Formula & Symmetry & Theory & ν of the strongest IR band [cm⁻¹] & Band strength A of the most intense IR absorption [km/mol] & Summed IR intensity ΣI_IR [km/mol] & max. polar LO freq. [cm⁻¹] \\
\hline
La$_4$MnOS$_6$ & P6$_3$mc & r2SCAN and HSE06 & 184 & 2545 & 7952 & 405 \\
CaFe$_2$(P$_2$O$_7$)$_2$ & P$\bar{1}$ & r2SCAN+U and HSE06 & 1169 & 3295 & 19999 & 1295 \\
FeGe(BO$_3$)$_2$ & P$\bar{1}$ & r2SCAN+U and HSE06 & 1252 & 2621 & 8504 & 1424 \\